Ru$_2$NbGa [P4/mmm, No. 123] by r2SCAN -> ratio of absorption cross-section to particle volume for a small sphere suspended in water at wavelengths of 400 to 700 nm 7.0 μm²/μm³, ratio of absorption cross-section to particle volume for a small sphere suspended in water at wavelengths of 700 to 1350 nm 2.6 μm²/μm³